According to DFT (r2SCAN), Zn5Al8 [I4/m] has a formation energy of 0.0 eV per atom.

According to DFT (LDA), Cd2PtAg [P4/mmm] (remark: doubtful: it includes the strain energy of another functional's geometry) has a formation energy of -0.2 eV per atom.

At the r2SCAN+U level, Cs7Cu6F19 [P21/c] shows a formation energy of -2.4 eV per atom.

According to DFT (r2SCAN), RbCeON [R3m] has a formation energy of -1.9 eV per atom.

According to r2SCAN+U+rVV10, Mo3SCl7 [Cm] has a formation energy of -1.2 eV per atom.

At the DFT-PBEsol level, Nb2Ni2SiGe [Imma] shows a formation energy of -0.6 eV per atom.

According to DFT-PBEsol, BaLaSc2O6 [Fm-3m] has a formation energy of -3.1 eV per atom.

At the r2SCAN+D4+SOC level, Au4Ag2LiCd2 [Cm] (remark: doubtful: it includes the strain energy of another functional's geometry) shows a formation energy of -0.2 eV per atom.

According to DFT (r2SCAN), DyCdGa [P-62m] has a formation energy of -0.6 eV per atom.

According to DFT (LDA), BaNiGe2 [Cmcm] has a formation energy of -0.5 eV per atom.

According to TM, InSbSe [Cm] (remark: doubtful: it includes the strain energy of another functional's geometry) has a formation energy of -0.3 eV per atom.

According to r2SCAN+rVV10, PaI2Br2 [Cmmm] has a formation energy of -1.4 eV per atom.